Computed values

When B31 NiSi (-2% uniaxial strain parallel to [100]) is calculated with r²SCAN, the lowest optical-branch frequency at the BZ center (negative for an imaginary mode) is 156.2 cm-1.

When rhombohedral Cd₃ZnS₃Se (R3m) is calculated with LDA, the lowest optical-branch frequency at the BZ center (negative for an imaginary mode) is 49.25 cm-1.

When Ag10InSn (C2/m) (+3% biaxial strain in the (001) plane) is calculated with r²SCAN, the lowest optical-branch frequency at the BZ center (negative for an imaginary mode) is 29.88 cm-1.

When monoclinic BaSrPtI (P2₁/m) is calculated with HSEsol, the lowest optical-branch frequency at the BZ center (negative for an imaginary mode) is 44.91 cm-1.

We ran rVV10 on NiAlF6 (C2/m) and found that its lowest optical-branch frequency at the BZ center (negative for an imaginary mode) is 125.0 cm-1.

We ran HSE06 on tetragonal Au₄BC (P4/mmm) and found that its lowest optical-branch frequency at the BZ center (negative for an imaginary mode) is -199.0 cm-1.

When tetragonal MnBeZn₂O₄ (I4̄2m) (-2.4% uniaxial strain parallel to [110]) is calculated with PET-OMat-S (machine-learned potential), the lowest optical-branch frequency at the BZ center (negative for an imaginary mode) is 140.4 cm-1.

We ran r²SCAN on rhombohedral Al₄PAs₂Sb (R3m) (+3% uniaxial strain parallel to [0001]) and found that its lowest optical-branch frequency at the BZ center (negative for an imaginary mode) is 54.25 cm-1, its direction-averaged lattice contribution to the thermal conductivity at 300 K is 34.29 W/m-K, its lattice thermal conductivity perpendicular to the c axis at 300 K is 41.39 W/m-K and its average lattice thermal conductivity of the isotopically pure crystal at 300 K is 34.66 W/m-K.

When tetragonal Mg₂ScSn (P4/mmm) (+2.4% (001) biaxial strain, out-of-plane dimension fixed) is calculated with HSE06, the lowest optical-branch frequency at the BZ center (negative for an imaginary mode) is 134.8 cm-1.

When hexagonal AgCuGa₂O₄ (P6̄m2) is calculated with PET-OMat-S (machine-learned potential), the lowest optical-branch frequency at the BZ center (negative for an imaginary mode) is 40.96 cm-1.

We ran PBEsol on monoclinic In₃BP₂Sb₂ (Cm) and found that its lowest optical-branch frequency at the BZ center (negative for an imaginary mode) is -129.4 cm-1.

When tetragonal RhPt (P4/mmm) is calculated with HSE06, the lowest optical-branch frequency at the BZ center (negative for an imaginary mode) is 170.3 cm-1.

We ran PET-OMAD-S (machine-learned potential) on orthorhombic Ge₈SiC (Imm2) ((001) plane strained biaxially by -1.2%) and found that its lowest optical-branch frequency at the BZ center (negative for an imaginary mode) is 56.11 cm-1.

We ran PBEsol on tetragonal Si₃Ge₂Sn (I4̄m2) and found that its lowest optical-branch frequency at the BZ center (negative for an imaginary mode) is 62.31 cm-1, its direction-averaged lattice contribution to the thermal conductivity at 300 K is 22.63 W/m-K, its lattice thermal conductivity perpendicular to the c axis at 300 K is 26.43 W/m-K and its average lattice thermal conductivity of the isotopically pure crystal at 300 K is 24.88 W/m-K.

We ran PET-OMat-S (machine-learned potential) on orthorhombic Zr₅Cd (Cmmm) and found that its lowest optical-branch frequency at the BZ center (negative for an imaginary mode) is 98.86 cm-1.

We ran PET-OMat-S (machine-learned potential) on hexagonal RbKCsP (P6₃mc) and found that its lowest optical-branch frequency at the BZ center (negative for an imaginary mode) is 25.04 cm-1.

When orthorhombic SiH₃I (Pmn2₁) is calculated with HSE06+D3, the lowest optical-branch frequency at the BZ center (negative for an imaginary mode) is 24.31 cm-1.

When PdAl2 (Fm-3m) (+6.75% shear strain between [110] and [001]) is calculated with LDA, the lowest optical-branch frequency at the BZ center (negative for an imaginary mode) is 234.6 cm-1.

When tetragonal Zr₃Mn₂Pd (P4/mmm) is calculated with r²SCAN, the lowest optical-branch frequency at the BZ center (negative for an imaginary mode) is 70.98 cm-1.

We ran PET-OMAD-S (machine-learned potential) on tetragonal NbSiP (P4/nmm) (sheared by +4.5% between the [001] and [110] axes) and found that its lowest optical-branch frequency at the BZ center (negative for an imaginary mode) is 144.2 cm-1.

When Mg4STe3 (R3m) is calculated with r²SCAN, the lowest optical-branch frequency at the BZ center (negative for an imaginary mode) is 32.90 cm-1, the relative permittivity εr (electronic contribution, averaged over directions) is 4.748, the static refractive index n(0) averaged over directions is 2.179 and the birefringence Δn (ne − no) is -0.009.

We ran r²SCAN on HgZnSe2 (Cm) (at 2 GPa) and found that its lowest optical-branch frequency at the BZ center (negative for an imaginary mode) is 15.05 cm-1.

When Cu3Au-type Pd₃Sn (+3% (110) biaxial strain, out-of-plane dimension fixed) is calculated with MACE-MPA-0 (machine-learned potential), the lowest optical-branch frequency at the BZ center (negative for an imaginary mode) is 77.71 cm-1.

We ran PET-MAD-S 1.6 (machine-learned potential) on NiAs-type ScTe (+2% uniaxial strain parallel to [11̄00]) and found that its lowest optical-branch frequency at the BZ center (negative for an imaginary mode) is 117.3 cm-1.

We ran MACE-MPA-0 (machine-learned potential) on rhombohedral SiAl₂C (R3̄m) and found that its lowest optical-branch frequency at the BZ center (negative for an imaginary mode) is 25.14 cm-1.

We ran r²SCAN on BaAg2TiF8 (P2/m) and found that its lowest optical-branch frequency at the BZ center (negative for an imaginary mode) is 42.18 cm-1, its relative permittivity εr (electronic contribution, averaged over directions) is 2.753 and its static refractive index n(0) averaged over directions is 1.659.

When ilmenite-type MgTiO₃ is calculated with r²SCAN, the lowest optical-branch frequency at the BZ center (negative for an imaginary mode) is 226.9 cm-1, the direction-averaged lattice contribution to the thermal conductivity at 300 K is 12.45 W/m-K, the lattice thermal conductivity perpendicular to the c axis at 300 K is 12.76 W/m-K, the lattice thermal conductivity parallel to c (300 K) is 11.82 W/m-K and the average lattice thermal conductivity of the isotopically pure crystal at 300 K is 12.58 W/m-K. Experiment gives MgTiO3 (R-3) a thermal conductivity of 6.7 W/(m K) (ceramic, 298 K, 1.7% porosity).

When AlN (under uniaxial strain of +1% in the [0001] direction, other dimensions fixed) is calculated with MEAM (force field), the lowest optical-branch frequency at the BZ center (negative for an imaginary mode) is 189.2 cm-1.

We ran r²SCAN on monoclinic K₂CaSn₂S₄ (C2/m) ((100) plane strained biaxially by +3.6%) and found that its lowest optical-branch frequency at the BZ center (negative for an imaginary mode) is 16.17 cm-1.

We ran r²SCAN on MgCd3STe3 (Amm2) (on the lattice of MgZn3STe3) and found that its lowest optical-branch frequency at the BZ center (negative for an imaginary mode) is -27.52 cm-1.

We ran PET-OMAD-S (machine-learned potential) on orthorhombic Zn₆STe₅ (C222) and found that its lowest optical-branch frequency at the BZ center (negative for an imaginary mode) is 51.07 cm-1, its direction-averaged lattice contribution to the thermal conductivity at 300 K is 8.461 W/m-K and its average lattice thermal conductivity of the isotopically pure crystal at 300 K is 8.708 W/m-K.

We ran PET-OMat-S (machine-learned potential) on monoclinic V₂Re₂C₃ (C2/m) and found that its lowest optical-branch frequency at the BZ center (negative for an imaginary mode) is 35.18 cm-1.